Calculated properties

r2SCAN gives ZrTaCu (P4/nmm) a real part ε_1 of the complex permittivity for 633 nm light of 6.1 and an absorptive part ε_2 of the complex permittivity for 633 nm light of 23.
r2SCAN predicts that Sc₄FeSb (C2/c) has a nearest-neighbour Sc–Fe distance of 2.66 Å and a nearest-neighbour Sc–Sb distance of 3.02 Å.